formula	symmetry	case	method	double refraction for 589 nm light	Abbe value
F6SiTl2	Fm-3m	gap: own, wavelength: 589, thickness: 500	r2SCAN meta-GGA	0.000	32.6